Calculated properties

MgPt₂Ta [#123] / MS-PBEl / density of states within about 0.4 eV of the Fermi level: 0.400 states/eV per atom
SSb₂Te₂ [#10], [010] axis strained uniaxially by +1% / HSE06+D3 / calculated smallest direct gap: 0.598 eV / median energy of the optical transitions: 2.297 eV / energy relative to the unstrained cell: 0.592 meV/atom / uniaxial stress, positive in tension: 0.637 GPa
Ag₆AuSb [#2] / DFT-r2SCAN / states at Fermi level with spin-orbit coupling: 0.22 per eV per atom
LaSc₅ [#8] / DFT-r2SCAN / electrons per atom (filled shells, La 5d): 2.9 / band centre from the Fermi level (filled shells, La 5d): -1.20 eV / electrons per atom (filled shells, La 4f): 0.1 / band centre from the Fermi level (filled shells, La 4f): -0.61 eV / electrons per atom (filled shells, Sc 3d): 1.8 / band centre from the Fermi level (filled shells, Sc 3d): -0.85 eV
Ba₄CuRh [#10] / r2SCAN+rVV10 / elastic constant (C11): 14.4 GPa / elastic constant (C12): 9.2 GPa / elastic constant (C13): 7.6 GPa / elastic constant (C22): 27.9 GPa / elastic constant (C23): 9.1 GPa / elastic constant (C33): 26.3 GPa
O₄Sc₂Y [#63] / DFT-r2SCAN / sunlight absorbed by an opaque piece: 63 % / daylight through a 10 nm film: 88 % / width of hyperbolic range: 0.61 eV / mean interband ε2 from 800 to 2500 nm: 8.1
(C₄H₁₀N₂)(C₆H₆O₂) [#2] / r2SCAN+rVV10 / field gradient Vzz (O): 14.7 ×10²¹ V/m² / field gradient's asymmetry (O): 0.53 / quadrupole coupling size (O): 9.10 MHz / highest NQR line (O): 2.60 MHz / field gradient Vzz (N): -8.86 ×10²¹ V/m² / field gradient's asymmetry (N): 0.22
cubic RbCaF₃ (100)/orthorhombic BaTiO₃ (100) / r2SCAN+rVV10 / work of separation: 1.19 J/m² / shortest distance across: 1.99 Å / interface dipole: -1.78 eV
La₂Os [#62], (011) slab / DFT-r2SCAN / work function: 2.44 eV
Cl₃RbSr [#62] / r2SCAN+rVV10 / bulk over shear modulus: 2.63 / longitudinal sound speed: 3.46 km/s / transverse sound speed: 1.74 km/s / mean sound speed: 1.95 km/s / Debye temperature: 182 K / minimum lattice thermal conductivity: 0.38 W/(m K)
AlLa₃S₆ [#36] / r2SCAN+rVV10 / rms displacement along one axis at 298 K (La): 0.092 Å / rms displacement along one axis at 298 K (Al): 0.094 Å / rms displacement along one axis at 298 K (S): 0.099 Å
Ba₂Cr₂CsF₁₁ [#139] / DFT-HSE06 / electronic permittivity: 2.21 / refractive index: 1.49 / birefringence: 0.013 / reflectance below the gap: 0.038 / electronic polarisability: 18.9 Å³ per formula unit
CoErZn [#74] / PBEsol+DMFT / largest lasting moment of a d shell in the paramagnet: 0.243 μB / largest instantaneous moment of a d shell: 1.438 μB / mass enhancement of the quasiparticles: 1.300
Sc2MnFe2 [Pmmn] / DFT-r2SCAN / states at the Fermi level: 0.72 per eV per atom
Ba5Pt2Ag [I4/mcm] / DFT-r2SCAN / interband ε2 (0.5 eV): 67 / interband ε2 (0.75 eV): 43 / interband ε2 (1 eV): 32 / interband ε2 (1.25 eV): 21 / interband ε2 (1.5 eV): 14 / interband ε2 (2 eV): 8.6
NiPtTa [#40] / DFT-r2SCAN / resistivity times mean free path along worst axis: 18.5 ×10⁻¹⁶ Ω m²
BaLaNiO₆Sb [#8], under 2 GPa / GW (G₀W₀@HSE06) / calculated band gap: 4.88 eV
cubic Ba₃SnO (100)/cubic RuAl (100) / r2SCAN+rVV10 / work of separation: 2.74 J/m² / shortest distance across: 2.38 Å / contact potential: -1.43 eV
bilayer with GaSe on top of HfSeS / r2SCAN+rVV10 / binding energy: 12.88 meV/Å² / spacing: 3.467 Å / interface dipole: -0.052 eV
GaNi₃Zn₃ [#166] / DFT-HSE06 / lowest optical phonon at the zone centre (negative if imaginary): 86.28 cm⁻¹
GeLi₄O₄ [#63] / DFT-r2SCAN / shear modulus: 53.8 GPa / Young's modulus: 135 GPa / Poisson ratio: 0.25 / density: 3.19 g/cm³ / hydrostatic bulk modulus: 90.6 GPa / universal anisotropy index: 0.05
CdHf₄Pt₄Zn₃ [#2] / DFT-r2SCAN / density of states within about 0.4 eV of the Fermi level: 0.374 states/eV per atom / energy of mixing from HfPtZn and HfPtCd in the Cmcm structure: 8.959 meV/atom
SSc₂Si [#166] / DFT-HSE06 / lowest optical phonon at the zone centre (negative if imaginary): 190.0 cm⁻¹
C₅H₂N₄ [#29] / r2SCAN+rVV10 / mean Bader charge (C): 0.80 e / mean Bader charge (H): 0.53 e / mean Bader charge (N): -1.27 e
Ge₄La₂Ni₃Zn [#115] / DFT-r2SCAN / electrons per atom (filled shells, Zn 3d): 9.9 / band centre from the Fermi level (filled shells, Zn 3d): -7.61 eV / electrons per atom (filled shells, Ge 4s): 1.4 / band centre from the Fermi level (filled shells, Ge 4s): -8.82 eV / electrons per atom (filled shells, Ge 4p): 3.1 / band centre from the Fermi level (filled shells, Ge 4p): -3.12 eV
γ-FeLiO₂ / PBEsol+DMFT at 600 K / magnetic ions' share of the states at the poorer edge of the gap by DMFT, taken as 0 if there is no gap or a wide band sets it: 35 %
AlGaLu₃N₅ [#107], lattice fixed to that of Sc₃GaAlN₅ / DFT-r2SCAN / density of states within about 0.2 eV of the Fermi level: 0.015 states/eV per atom
Cd₃SeTe₃Zn [#160], -1.5% (101̄0) biaxial strain / Stillinger-Weber (force field) / lowest optical phonon at the zone centre (negative if imaginary): 39.51 cm⁻¹
CMg₂Sc₆ [#225] / DFT-r2SCAN / absorption of a small sphere in water (400 to 700 nm): 23 μm²/μm³ / absorption of a small sphere in water (700 to 1350 nm): 6.3 μm²/μm³
monoclinic As₂S₃ (010)/cuprite Cu₂O (110) / r2SCAN+rVV10 / shortest distance across: 2.13 Å
Sb₃TeZn₄ [#121] / r2SCAN+rVV10 / magnetic moment: 0.00 μB per atom
InGa2N2As [Imm2], -1.5% biaxial strain in the (001) plane / r2SCAN+D4 / density of states within about 0.2 eV of the Fermi level: 0.113 states/eV per atom